Computed values

| Compound | Symmetry | System | Theory | Result |
|---|---|---|---|---|
| Ga3Al2P3Sb2 | Imm2 | -2% biaxial strain in the (001) plane | DFT-PBEsol | lowest optical-branch frequency at the BZ center (negative for an imaginary mode) 40.85 cm^-1 |
| Al4NAs3 | Pmm2 | - | DFT (r2SCAN) | lowest optical-branch frequency at the BZ center (negative for an imaginary mode) 91.70 cm^-1 |
| InGaAl2P4 | P-42m, #111 | - | DFT-PBEsol | lowest optical-branch frequency at the BZ center (negative for an imaginary mode) 76.88 cm^-1; one-third of the trace of the high-frequency dielectric tensor 9.541; directionally averaged lattice thermal conductivity κL at 300 K 31.44 W/(m K); lattice thermal conductivity κ⊥ (normal to c) at 300 K 33.52 W/(m K); lattice thermal conductivity κL along c at 300 K 27.29 W/(m K); lattice thermal conductivity (κxx + κyy + κzz)/3 at 300 K with one isotope per element 31.74 W/(m K) |
| beta-GaSe | P63/mmc | -0.75% uniaxial strain along [1-100] | PET-OMat-S+D3(BJ) (machine-learned potential) | lowest optical-branch frequency at the BZ center (negative for an imaginary mode) 18.23 cm^-1 |